r2SCAN predicts that In8AlGaP6Bi4 (space group C2) has a mean distance d_avg of the 4 nearest atoms from the Bi site of 2.816 Å.